Simulation summary

[PBEsol] CaFe2B2 (space group I4/mmm): magnetic moment = 0.00 μB per formula unit
[r2SCAN+rVV10] Hf2Zr4AgHg (space group #47): total magnetic moment per formula unit = 0.00 μB
[optB88-vdW] Mn2FePtPd2 (space group P4mm) (remark: not the ground state): total spin moment = 11.76 μB/formula unit
[r2SCAN+D4] CdSb2Br2 (space group P-3m1): total magnetic moment = 0.00 μB per formula unit